Calculated properties

When In3Ga [Pm-3m] (on the lattice of Mg3Ga) is calculated with WC, the DOS near E_F (about ±0.2 eV) is 0.443 states/eV per atom and the average Fermi velocity is 11.74 10⁵ m/s.